Computed values

Formula & Space group & Functional & Volume per atom [Å³/atom] \\
\hline
Y5Al & C2/m & r2SCAN & 30.4 \\
Ta2CrMn3 & R-3m & r2SCAN & 13.9 \\